First-principles data

TM gives KAgReBr3Cl3 in P1, #1 (remark: another spin order may be lower) a net magnetic moment of 3.00 μB per formula unit. r2SCAN gives Mo2IrB2 in Pnnm, #58 a net magnetic moment of 0.00 μB per formula unit. HSEsol gives VSe in Cmcm, #63 a net magnetic moment of 0.00 μB per formula unit. r2SCAN predicts that YNi4Cd in F-43m has a net magnetic moment of 0.62 μB per formula unit. r²SCAN+rVV10 gives Ti13W2O32 in C2, #5 a net magnetic moment of 0.00 μB per formula unit. r²SCAN+rVV10 predicts that Y2IrC2 in I4/mmm, #139 has a net magnetic moment of 0.00 μB per formula unit. r²SCAN+U gives Hf2GeO6 in P321, #150 a net magnetic moment of 0.00 μB per formula unit. r2SCAN gives Na4Fe2O5 in C2/m, #12 a net magnetic moment of 0.00 μB per formula unit.